Formula & Space group & Theory & Result \\
\hline
Pd$_3$Cu$_2$Au$_2$ & C2/m, #12 & DFT (r2SCAN) & plasma frequency 5.29 eV; rms Fermi velocity 6.89 ×10⁵ m/s; resistivity times mean free path 13.2 ×10⁻¹⁶ Ω m²; lowest plasma frequency 4.96 eV; highest plasma frequency 5.83 eV; resistivity times mean free path along best axis 12.0 ×10⁻¹⁶ Ω m² \\
NdCrB4 & Pbam & DFT (r2SCAN) & plasma frequency 1.02 eV; rms Fermi velocity 2.84 ×10⁵ m/s; resistivity times mean free path 139 ×10⁻¹⁶ Ω m²; lowest plasma frequency 0.84 eV; highest plasma frequency 1.22 eV; resistivity times mean free path along best axis 101 ×10⁻¹⁶ Ω m² \\
Fe$_3$CoAs$_4$ & Pm, #6 & DFT (r2SCAN) & plasma frequency 1.79 eV; rms Fermi velocity 2.29 ×10⁵ m/s; resistivity times mean free path 39.3 ×10⁻¹⁶ Ω m²; lowest plasma frequency 0.99 eV; highest plasma frequency 2.08 eV; resistivity times mean free path along best axis 30.1 ×10⁻¹⁶ Ω m² \\
Sr$_5$Ag$_2$In & I4/mcm, #140 & DFT (r2SCAN) & plasma frequency 2.21 eV; rms Fermi velocity 3.33 ×10⁵ m/s; resistivity times mean free path 36.0 ×10⁻¹⁶ Ω m²; lowest plasma frequency 2.16 eV; highest plasma frequency 2.23 eV; resistivity times mean free path along best axis 34.6 ×10⁻¹⁶ Ω m² \\
YbCo2 & Fd-3m & DFT (r2SCAN) & plasma frequency 3.49 eV; rms Fermi velocity 2.60 ×10⁵ m/s; resistivity times mean free path 14.0 ×10⁻¹⁶ Ω m²; spin polarisation of current 49 % \\
Ca$_3$PdGe$_3$ & Cmcm, #63 & DFT (r2SCAN) & plasma frequency 2.13 eV; rms Fermi velocity 3.41 ×10⁵ m/s; resistivity times mean free path 40.9 ×10⁻¹⁶ Ω m²; lowest plasma frequency 0.93 eV; highest plasma frequency 2.85 eV; resistivity times mean free path along best axis 24.9 ×10⁻¹⁶ Ω m² \\
Ni$_2$PdPt & Pmmm, #47 & DFT (r2SCAN) & plasma frequency 6.35 eV; rms Fermi velocity 4.01 ×10⁵ m/s; resistivity times mean free path 6.30 ×10⁻¹⁶ Ω m²; lowest plasma frequency 5.95 eV; highest plasma frequency 6.75 eV; resistivity times mean free path along best axis 5.53 ×10⁻¹⁶ Ω m² \\
RhPt$_2$Zn$_5$ & I4/mmm, #139 & DFT (r2SCAN) & plasma frequency 5.79 eV; rms Fermi velocity 8.55 ×10⁵ m/s; resistivity times mean free path 13.1 ×10⁻¹⁶ Ω m²; lowest plasma frequency 5.59 eV; highest plasma frequency 5.89 eV; resistivity times mean free path along best axis 12.9 ×10⁻¹⁶ Ω m² \\